First-principles data

formula, space group, theory, density [g/cm³], energy above competing phases [meV/atom], cohesive energy [eV/atom], states at Fermi level [per eV per atom]
NbCoAl, Cmcm, DFT (r2SCAN), 6.99, 77, 5.29, 0.71